Computed values

Calculations on tetragonal CaAg6Ga2 [P4/mmm, No. 123] with r²SCAN yield a net magnetic moment of 0.00 μB per formula unit.
With r²SCAN, we obtain for RhCo2Pt2Al5 [P4/mmm] (remark: another spin order may be lower) a net magnetic moment of 1.35 μB per formula unit.
Calculations on cubic Fe9Rh3Ir4 [Pm-3m, No. 221] with r²SCAN yield a net magnetic moment of 36.11 μB per formula unit.
Calculations on cubic V6PdGe [Pm-3, No. 200] with r²SCAN yield a net magnetic moment of 0.00 μB per formula unit.
Calculations on trigonal VSnSe4 [P-3m1, No. 164] with PBE+D3(BJ) (remark: another spin order may be lower) yield a net magnetic moment of 1.10 μB per formula unit.
Calculations on alpha-MnMoO4-type CrVO4 with PBEsol+SOC (remark: other calculations of this phase find no net moment) yield a net magnetic moment of 3.00 μB per formula unit.
With AM05, we obtain for orthorhombic Mn2InGa2 [Cmmm, No. 65] (remark: not the ground state) a net magnetic moment of 5.58 μB per formula unit.
Calculations on cubic Cr3PtN [Pm-3m, No. 221] with GGA-PBEsol yield a net magnetic moment of 0.9 μB per formula unit.
With r²SCANh, we obtain for monoclinic Sr4HfSn5O16 [Cm, No. 8] a net magnetic moment of 0.00 μB per formula unit.
With r²SCAN, we obtain for trigonal ScMgAl2B2C2 [P3m1, No. 156] a net magnetic moment of 0.00 μB per formula unit.
Calculations on hexagonal ThFeAl [P-62m, No. 189] with r²SCAN yield a net magnetic moment of 0.00 μB per formula unit.
Calculations on monoclinic Li4Sc3Zr7Co8Cu3Sn6Sb4 [Cm, No. 8] with r²SCAN yield a net magnetic moment of 0.00 μB per formula unit.